NbPtGa (F-43m, No. 216) by PBEsol => effective mass of electrons 0.11 m₀
HfZrTiS6 (R3, No. 146) by HSE06+D3(BJ) => effective mass of electrons 0.60 m₀